{"formula": "Zn₅Rh₄Mg", "sg": "C2/m", "xc": "r2SCAN", "unscreened Drude plasma energy [eV]": 4.60, "unscreened plasma energy (minimum over polarisation directions) [eV]": 4.05, "position of the lowest plasmon resonance [eV]": 13.39, "−Re(ε)/Im(ε) at a wavelength of 633 nm": 0.18, "percentage of solar radiation absorbed by an opaque slab [%]": 41, "fraction of daylight transmitted by a 10-nm-thick film [%]": 24}
{"formula": "amorphous Al0.7Y0.3O0.91N0.39 on 4H-SiC", "xc": "r2SCAN with hybrid band edges", "remark": "a learned potential made the glass", "hole injection barrier [eV]": 1.35}
{"formula": "Ga₃In₃AuGe₂", "sg": "P6̄2m", "xc": "r2SCAN", "imaginary part of the interband dielectric function at 3 eV": 11, "imaginary part of the interband dielectric function at 5 eV": 2.8}
{"formula": "ZrNbN", "sg": "P4/nmm", "case": "at the lattice parameters of NbMoN", "xc": "AM05", "density of electronic states g(E) within roughly 0.2 eV on either side of the Fermi level [states/eV per atom]": 0.543}
{"formula": "Ag2Cu5", "sg": "I4/mmm", "xc": "EAM (force field)", "V/N [Å3/atom]": 13.8}
{"formula": "SnCuPdZr", "sg": "F4̄3m", "xc": "HSE06", "single-crystal elastic constant C44 [GPa]": 68.73, "Hill-averaged Poisson ratio": 0.377}
{"formula": "CeKTe₂", "sg": "R3̄m", "xc": "r2SCAN+rVV10", "potassium electric field gradient (V_zz) [×10²¹ V/m²]": -0.65, "EFG asymmetry (K)": 0.00, "absolute value of the nuclear quadrupole coupling constant of potassium [MHz]": 0.951, "maximum potassium nuclear quadrupole resonance (NQR) frequency [MHz]": 0.476, "tellurium electric field gradient (V_zz) [×10²¹ V/m²]": 0.23, "EFG asymmetry (Te)": 0.11}
{"formula": "Sn₃PbTe₄", "sg": "Cmmm", "xc": "revTPSS", "V/N [Å3/atom]": 32.3}
{"formula": "C10H10O5Pb", "sg": "P-1", "xc": "r2SCAN+rVV10", "elastic constant C44 [GPa]": 11.3, "elastic constant C55 [GPa]": 9.1, "elastic constant C66 [GPa]": 12.0, "elastic constant C14 [GPa]": -6.0, "elastic constant C15 [GPa]": -4.0, "elastic constant C16 [GPa]": 1.9}
{"formula": "D019 AlTi₃", "case": "+2.4% equibiaxial strain in (101̄0), other strain components zero", "xc": "EAM (force field)", "ΔE vs. the undeformed cell [meV/atom]": 16.21, "mean in-plane stress σ_∥ (positive = tensile) [GPa]": 5.855}
{"formula": "Cu2CdGeTeS3", "sg": "Cm", "case": "N on Te's site", "xc": "r2SCAN with HSE06 band edges", "(0/−) thermodynamic transition level above the valence band edge [eV]": 0.05, "(0/−) thermodynamic transition level below the conduction band edge [eV]": 1.15}
{"formula": "Sc3Cu2Ge4", "sg": "C2/m", "xc": "r2SCAN", "modulus of rigidity [GPa]": 56.4, "Young's modulus (Y) [GPa]": 143, "Poisson's ratio ν": 0.27, "D_calc [g/cm3]": 5.99, "bulk modulus under hydrostatic loading [GPa]": 103, "universal anisotropy index A^U": 0.84}